DFT results

1. VMoO5 (P4/n): r2SCAN+U+rVV10 cell volume V 177.2 Å³, number of formula units Z 2
2. Sr2WO4S (Pna21, #33): r²SCAN cell volume 536.0 Å³, number of atoms in the cell 32